Simulation summary

BaCdO2 (Pnma), on the lattice of SrCdO2 | r2SCAN | average nearest-neighbor distance ⟨dNN⟩ 2.302 Å | average nearest-neighbor distance at the 7-coordinate Ba site 2.659 Å
In2Au2MgCa (P-3m1), constrained to the SrMgAu2In2 lattice | r2SCAN | average nearest-neighbor distance ⟨dNN⟩ 2.915 Å | average nearest-neighbor distance at the 14-coordinate Ca site 3.560 Å
GeSi5 (I-4m2), -2.4% uniaxial strain along [001], other dimensions held | r2SCAN | average nearest-neighbor distance ⟨dNN⟩ 2.345 Å | shortest Ge nearest-neighbour distance 2.371 Å | maximum first-shell bond length around germanium 2.371 Å
Y2PdGa (Fm-3m), (110) surface, 7.4 Å film | r2SCAN | average nearest-neighbor distance ⟨dNN⟩ 2.966 Å | distance between the top and bottom atomic planes of the slab 5.414 Å | minimum atomic pair distance r_min 2.783 Å
CoY (Cmcm), -3% strain along [100], no Poisson relaxation | r2SCAN | average nearest-neighbor distance ⟨dNN⟩ 2.530 Å | shortest Y nearest-neighbour distance 2.836 Å | maximum first-shell bond length around yttrium 3.051 Å
CoTeBr (C2/m), sheet, 1 layer | r²SCAN+rVV10 | average nearest-neighbor distance ⟨dNN⟩ 2.495 Å | thickness between the outermost atoms 2.787 Å | unit cell dimension a 3.582 Å | lattice constant b 6.412 Å
Ag2CaSe2 (P-3m1), constrained to the CaAg2Te2 lattice | r2SCAN | average nearest-neighbor distance ⟨dNN⟩ 2.864 Å | average nearest-neighbor distance at the 7-coordinate Se site 3.022 Å
ordered Ta0.5Nb0.5I3Br (C2), +1.5% strain along [010], no Poisson relaxation | HSE06+D3 | average nearest-neighbor distance ⟨dNN⟩ 2.674 Å | shortest I nearest-neighbour distance 2.676 Å | maximum first-shell bond length around iodine 2.937 Å